First-principles data

compound & space group & theory & volume of the unit cell [Å³] & number of formula units Z \\
\hline
Gd2LuO4I & Imm2 & BEEF-vdW & 324.0 & 2 \\